Simulation summary

1. triclinic Y3CuO6 (space group P-1, #2): HSE06 hybrid DFT cell volume V 128.0 Å³, number of formula units Z 1
2. Ta4CN (space group P-3m1): r2SCAN meta-GGA unit cell volume (6 atoms) 81.48 Å³
3. InGa2AlP4 (space group P-4m2): PBE+D3 unit cell volume 175.0 Å³, number of formula units Z 1, volume per atom 21.87 Å³
4. tetragonal Sm2ZnIn (space group P4/mmm, #123): HSE06 hybrid DFT (remark: doubtful: the cells may be in different spin or electronic states, so their differences needn't come from the stated change) unit-cell volume (Z = 1) 121.4 Å³
5. GaN (gallium nitride): GFN1-xTB (tight binding) unit cell volume (4 atoms) 51.84 Å³
6. AuCuSn2 (space group P-3m1): RPBE unit cell volume (Z = 1) 89.50 Å³
7. orthorhombic lanthanum indate: AM05 volume of the conventional unit cell 279.5 Å³, number of atoms in the cell 20, volume per atom 13.98 Å³
8. NbGa (space group I41/amd): r2SCAN meta-GGA conventional cell volume 264.4 Å³, number of atoms in the cell 16
9. LaSi2TaO8 (space group I-4m2): SevenNet-0 (machine-learned potential) volume of the conventional unit cell 289.2 Å³, number of atoms in the cell 24, volume per atom 12.05 Å³
10. tetragonal CsRbH2 (space group P4/mmm, #123): DFT (PBE) unit cell volume 122.8 Å³, number of formula units Z 1, volume per atom 30.69 Å³
11. monoclinic KC2N3 (potassium dicyanamide) (space group Cm, #8): r²SCAN+rVV10 cell volume 459.7 Å³, number of formula units Z 6, volume per atom 12.77 Å³
12. tetragonal Ta5W4Cu (space group P4/mmm, #123): PET-OMAD-S (machine-learned potential) unit cell volume (10 atoms) 162.1 Å³
13. Be13Se15 (space group Pmmn): r²SCAN+rVV10 volume of the unit cell 993.4 Å³, number of atoms in the cell 56
14. trigonal Rh2CuBe3 (space group P-3m1, #164): r2SCAN meta-GGA unit-cell volume (6 atoms) 60.96 Å³
15. cubic barium disilicide: r2SCAN meta-GGA conventional cell volume 306.1 Å³, number of formula units Z 4
16. monoclinic Cs2Na2Mg3CdSb4 (space group Cm, #8): DFT (PBEsol) unit-cell volume 758.7 Å³, number of formula units Z 2